DFT results

Crystal & Symmetry & Method & Remark & Result \\
\hline
EuSnNSb & No. 156 & PBE & - & unit cell volume 98.67 Å³; number of atoms in the cell 4 \\
C$_{2}$H$_{6}$Cd & No. 14 & HSE06+D3 & - & unit cell volume (Z = 4) 389.9 Å³; volume per atom 10.83 Å³ \\
InAl$_{2}$As$_{3}$ & No. 8 & PBEsol & - & unit cell volume 588.5 Å³; number of formula units Z 4 \\
CaLaPd4 & F-43m & r²SCAN & - & unit cell volume 466.3 Å³; number of formula units Z 4 \\
tetragonal perovskite PbTiO$_{3}$ & - & PET-OMat-S (machine-learned potential) & doubtful: it relaxed to a cell whose proportions differ from the given one's by over 8% & unit cell volume (Z = 1) 70.22 Å³; volume per atom 14.04 Å³ \\
GeSe & No. 12 & r2SCAN+rVV10 & - & unit cell volume 220.3 Å³; number of formula units Z 4 \\
Ca2Si3GeO10 & P-1 & MACE-MPA-0+D3(BJ) (machine-learned potential) & - & unit cell volume 169.3 Å³; number of formula units Z 1 \\
Sn$_{2}$P$_{2}$Se$_{6}$ & No. 14 & optB86b-vdW & - & unit cell volume 507.8 Å³; number of atoms in the cell 20 \\
Fe$_{3}$GeC & No. 221 & MACE-MPA-0 (machine-learned potential) & - & unit cell volume 54.38 Å³; number of atoms in the cell 5; volume per atom 10.88 Å³ \\
Co$_{2}$Te$_{3}$ & No. 193 & r2SCAN+rVV10 & - & unit cell volume 204.6 Å³; number of formula units Z 2 \\
Ta$_{8}$Cu & No. 139 & PET-OMat-S (machine-learned potential) & - & unit cell volume (Z = 2) 317.8 Å³; volume per atom 17.66 Å³ \\
Hf$_{2}$Ti$_{2}$O & No. 123 & PBEsol & - & unit cell volume 78.15 Å³; number of formula units Z 1 \\
Ni2SbTe & P-6m2 & PBEsol & - & unit cell volume (Z = 1) 69.16 Å³ \\
Li$_{2}$I$_{3}$ & No. 167 & SevenNet-l3i5 (machine-learned potential) & - & unit cell volume (hexagonal axes, 30 atoms) 933.0 Å³ \\
α-GaF$_{3}$ & - & r²SCAN & - & unit cell volume (hexagonal axes) 276.5 Å³; number of atoms in the cell 24 \\
TiMoS$_{4}$ & No. 187 & GFN1-xTB (tight binding) & doubtful: it relaxed to a cell whose proportions differ from the given one's by over 8% & unit cell volume (6 atoms) 105.6 Å³ \\
Zr$_{2}$WRe$_{3}$ & No. 194 & PBE & - & unit cell volume 214.6 Å³; number of formula units Z 2 \\
NaAg4Br5 & I4/mmm & r²SCAN & - & unit cell volume 490.5 Å³; number of formula units Z 2 \\
CdZn$_{4}$SSe$_{4}$ & No. 119 & Stillinger-Weber (force field) & - & unit cell volume 463.0 Å³; number of formula units Z 2 \\
rock-salt NaF & Fm-3m & r2SCAN+D4 & - & unit cell volume (Z = 4) 96.48 Å³ \\
NbTc$_{2}$Sb & No. 225 & r²SCAN & - & unit cell volume (Z = 4) 259.2 Å³; volume per atom 16.20 Å³ \\
HgCd$_{3}$Te$_{4}$ & No. 121 & PET-OMAD-S (machine-learned potential) & - & unit cell volume 549.6 Å³; number of formula units Z 2 \\
SrCl & No. 225 & PBE & - & unit cell volume 234.2 Å³; number of atoms in the cell 8 \\
H$_{4}$NF-III & - & r²SCAN & - & unit cell volume 34.25 Å³; number of formula units Z 1; volume per atom 5.708 Å³ \\
Sc2S2Se & R-3m & r2SCAN+D3(BJ) & - & unit cell volume (hexagonal axes) 334.1 Å³; number of formula units Z 3; volume per atom 22.27 Å³ \\
BaThF$_{6}$ & No. 225 & r²SCAN & - & unit cell volume (Z = 4) 905.2 Å³ \\
FeCoNi & No. 44 & EAM (force field) & - & unit cell volume 67.19 Å³; number of formula units Z 2 \\
Ag$_{5}$NiSn$_{2}$ & No. 6 & PBEsol & - & unit cell volume (8 atoms) 137.2 Å³ \\
Pt6Cu2Zn & Fmmm & r²SCAN & - & unit cell volume (Z = 4) 511.8 Å³; volume per atom 14.22 Å³ \\
TaAu$_{5}$ & No. 123 & PBEsol & - & unit cell volume (6 atoms) 102.1 Å³ \\
fcc Ta & - & PBE & - & unit cell volume 75.13 Å³; number of atoms in the cell 4 \\
CaB$_{4}$O$_{7}$ & No. 5 & r²SCAN & - & unit cell volume 194.9 Å³; number of atoms in the cell 24 \\